Simulation summary

| crystal | symmetry | system | functional | remark | result |
|---|---|---|---|---|---|
| BaNi2Ge | R-3m | - | r²SCAN | - | unscreened plasma frequency 4.98 eV; square root of the mean-square Fermi velocity 5.38 ×10⁵ m/s; interconnect figure of merit ρλ 11.5 ×10⁻¹⁶ Ω m²; lowest Drude plasma frequency 1.69 eV; largest principal plasma frequency 5.98 eV; resistivity × MFP along the best axis 8.10 ×10⁻¹⁶ Ω m² |
| KSrMg4 | F-43m | - | PBEsol | - | formation energy from the elements 0.0 eV atom⁻¹ |
| Ag2BaBS4 | I-42m, tetragonal | - | r²SCAN | - | reflectivity at 450 nm 17 %; reflectivity at 550 nm 10 %; reflectivity at 633 nm 9 %; reflectivity at 650 nm 10 % |
| hexagonal aluminum nitride (10-10) covered by C15 NdMg2(100), lattice match 3 | - | - | r²SCAN+rVV10 | this method failed a lab check: work of separation | interfacial work of separation 2.03 J/m² |
| CuNaC2 | P4/mmm, tetragonal | +2% isotropic strain within the (110) plane | r²SCAN+D4 | - | strain energy per atom 9.958 meV atom⁻¹; average in-plane stress (tensile positive) 4.513 GPa |
| C14H9IN2 | P-1 | - | r²SCAN+rVV10 | - | effective mass of holes at 28° to the bc-plane normal 20 m₀; hole mass along an axis tilted 10° from [110] 40 m₀ |
| Zn2LiKCl6 | C2/c, monoclinic | - | r²SCAN+rVV10 shifted to the HSE06 gap | - | absorption threshold for vertical transitions at α = 1 μm⁻¹ 5.80 eV; calculated absorption onset relative to the band gap 0.07 eV; absorption threshold for vertical transitions at α = 10 μm⁻¹ 6.37 eV; direct-transition absorption coefficient α(589 nm) 0.00 per μm; ideal solar conversion efficiency of a 0.5 micron thick PV cell without phonon-assisted absorption 0.0 % |
| TaTiCrO6 | P42nm, tetragonal | - | r²SCAN+U | - | Curie–Weiss temperature -16 K |